Simulation summary

Crystal	Symmetry	Theory	Remark	Result
Lu2TiO5	Pnma	DFT-r2SCAN	-	energy above hull 0.0 meV/atom; cohesive energy 7.14 eV/atom; density 7.76 g/cm³
amorphous Sn$_{0.5}$Ge$_{0.28}$W$_{0.17}$Al$_{0.05}$O$_{2.145}$	-	r2SCAN+rVV10	a learned potential made the glass; this method failed its lab check; its conductivities tend to be low	Allen-Feldman thermal conductivity (600 K) 0.714 W/(m K)